Calculated properties

formula	space group	method	result
Cd2SeS	P-4m2	r2SCAN+D3(BJ)	unit cell volume (4 atoms) 106.4 Å³
ScAl₂Si	No. 129	PBE	unit cell volume 134.6 Å³; number of formula units Z 2; volume per atom 16.82 Å³
2H-cadmium iodide	No. 164	r2SCAN+rVV10	unit-cell volume (Z = 1) 108.5 Å³
NbB₂ (niobium diboride)	No. 194	HSE06	conventional cell volume (Z = 4) 116.9 Å³; volume per atom 9.738 Å³
La5Ge3N	I4/mcm	r2SCAN+rVV10	unit cell volume (Z = 4) 978.8 Å³; volume per atom 27.19 Å³
Li	Im-3m	PBE	unit-cell volume (2 atoms) 40.64 Å³; volume per atom 20.32 Å³
CuAg₂N	No. 12	PBEsol	cell volume (16 atoms) 211.3 Å³
Lu₂Ni₂In	No. 127	r²SCAN	unit cell volume 185.6 Å³; number of formula units Z 2
CaCu3Zn2	Cmmm	r²SCAN	cell volume 187.3 Å³; number of formula units Z 2
Cu3AgCd2Si2O4Te4	C2	PBEsol	volume of the unit cell 720.3 Å³; number of atoms in the cell 32
double perovskite Ba₂DySbO₆	-	PBEsol	unit cell volume (40 atoms) 593.2 Å³
LiZnNO4	I-4	PBEsol	cell volume 145.1 Å³; number of atoms in the cell 14
Ti₃Pd₃SiGe₂	No. 189	mBEEF	volume of the conventional unit cell (Z = 1) 134.5 Å³
YPt₃B	No. 221	SCAN	cell volume 78.13 Å³; number of atoms in the cell 5
KTaO₃ (potassium tantalate)	No. 221	PET-OMAD-S (machine-learned potential)	unit cell volume (5 atoms) 63.29 Å³; volume per atom 12.66 Å³
Ni6ZnGe	P-6m2	r²SCAN	unit-cell volume 88.35 Å³; number of formula units Z 1